Computed values

Crystal, Symmetry, Functional, Result
cubic RbPt4Sn12, No. 204, "the Boltzmann equation for a metal (on r2SCAN's electron-phonon coupling, with PBEsol's spin-orbit correction)", "mean free path of electrons at 300 K in r2SCAN, with any correction for spin-orbit coupling 4.2 nm; phonon-limited resistivity at 300 K 82.58 μΩ cm; resistivity at 300 K of a square wire 8 nm wide in r2SCAN, with any correction for spin-orbit coupling 129.4 μΩ cm; Drude lifetime of the electrons at 300 K in r2SCAN, with any correction for spin-orbit coupling 8.4 fs; ratio of the highest to the lowest resistivity by direction in r2SCAN, with any correction for spin-orbit coupling 1.00; phonon-limited resistivity at 300 K along the best direction in r2SCAN, with any correction for spin-orbit coupling 82.58 μΩ cm"
monoclinic BaPt2SnBi, No. 11, "the Boltzmann equation for a metal (on r2SCAN's electron-phonon coupling, with PBEsol's spin-orbit correction)", "mean free path of electrons at 300 K in r2SCAN, with any correction for spin-orbit coupling 4.8 nm; phonon-limited resistivity at 300 K in r2SCAN, with any correction for spin-orbit coupling 67.61 μΩ cm; resistivity at 300 K of a square wire 8 nm wide in r2SCAN, with any correction for spin-orbit coupling 65.7 μΩ cm; Drude lifetime of the electrons at 300 K in r2SCAN, with any correction for spin-orbit coupling 8.5 fs; ratio of the highest to the lowest resistivity by direction 2.99; phonon-limited resistivity at 300 K along the best direction 46.81 μΩ cm"
cubic LiPt7, No. 225, "the Boltzmann equation for a metal (on r2SCAN's electron-phonon coupling, with PBEsol's spin-orbit correction)", "mean free path of electrons at 300 K in r2SCAN, with any correction for spin-orbit coupling 5.0 nm; phonon-limited resistivity at 300 K in r2SCAN, with any correction for spin-orbit coupling 15.67 μΩ cm; resistivity at 300 K of a square wire 8 nm wide in r2SCAN, with any correction for spin-orbit coupling 24.4 μΩ cm; Drude lifetime of the electrons at 300 K in r2SCAN, with any correction for spin-orbit coupling 9.2 fs; ratio of the highest to the lowest resistivity by direction in r2SCAN, with any correction for spin-orbit coupling 1.00; phonon-limited resistivity at 300 K along the best direction in r2SCAN, with any correction for spin-orbit coupling 15.67 μΩ cm"
Nb3Al2C, P4132, "phonons alone in r2SCAN, at 300 K", "mean free path of electrons at 300 K in r2SCAN, with any correction for spin-orbit coupling 5.2 nm; phonon-limited resistivity at 300 K in r2SCAN, with any correction for spin-orbit coupling 71.81 μΩ cm"
cubic YZr3N4, No. 221, "phonons alone in r2SCAN, at 300 K", "mean free path of electrons at 300 K in r2SCAN, with any correction for spin-orbit coupling 5.4 nm; phonon-limited resistivity at 300 K 16.88 μΩ cm"